DFT results

[PET-OMat-S (machine-learned potential)] HfZrAl6 (space group I4mm): cell volume V = 276.8 Å³, number of formula units Z = 2
[PET-OMat-S (machine-learned potential)] K2PtSeS (space group C2/c): cell volume V = 533.4 Å³, number of formula units Z = 4
[DFT (r2SCAN)] Cs2NbCrAs4 (space group Ccce): cell volume V (Z = 4) = 1046 Å³
[DFT-LDA] Zn3InScO6 (space group R3m): cell volume V (hexagonal axes, Z = 3) = 394.9 Å³
[PET-OMAD-S (machine-learned potential)] beta-W: cell volume V = 127.5 Å³, number of atoms in the cell = 8, volume per atom = 15.94 Å³
[DFT (r2SCAN)] Si7B6O23 (space group R3): cell volume V (hexagonal axes, Z = 6) = 3078 Å³
[DFT-LDA] W2IrNi (space group Pmmm): cell volume V (4 atoms) = 54.63 Å³, volume per atom = 13.66 Å³
[vdW-DF-cx] Cu2ZnBr4 (space group I-42m): cell volume V (14 atoms) = 349.9 Å³, volume per atom = 24.99 Å³